At the r2SCAN level, CrPt5 (space group P-62m) (remark: not the ground state) shows a total magnetic moment of 2.73 μB per formula unit.

At the r2SCAN level, Hf3Ta5V16 (space group P-43m) (remark: the magnetic order is undecided) shows a magnetic moment per formula unit of 5.53 μB.

At the r2SCAN level, ScSi2 (space group Cmcm) shows a magnetic moment of 0.00 μB per formula unit.

At the RPBE level, Cd2EuP2 (space group P-3m1) shows a total magnetic moment of 6.98 μB/formula unit.

At the r2SCAN+U+rVV10 level, CrO4SeSn (space group R-3m) (remark: the magnetic order is undecided) shows a total spin moment of 3.0 μB/formula unit.

At the r2SCAN level, Lu8O27Si8 (space group P1) shows a magnetic moment per formula unit of 0.00 μB.

At the r2SCAN level, B2Mo2Os (space group Pnnm) shows a magnetic moment of 0.00 μB per formula unit.

At the r2SCAN level, Cu2Hf3F15 (space group P2/m) shows a net magnetisation of 1.0 μB per formula unit.